First-principles data

PrCoGe2 [Cmcm] | r2SCAN+rVV10 | bulk modulus 101 GPa
YFeRuSi2 [I-4m2] | DFT (r2SCAN) | bulk modulus 148 GPa
calcite-type MgCO3 | r2SCAN+rVV10 | bulk modulus 122 GPa; vs measured: bulk modulus 117 GPa
LaMnN2 [Pmmn] | DFT (r2SCAN) | bulk modulus 164 GPa
GdNbRu2 [Fm-3m] | DFT (r2SCAN) | bulk modulus 176 GPa
CrRhTiO6 [P4_2nm] | r2SCAN+U | bulk modulus 237 GPa
Al3BC [Pnma] | DFT (r2SCAN) | bulk modulus 152 GPa
Ba4Ge5Si2 [P2/m] | DFT (r2SCAN) | bulk modulus 44 GPa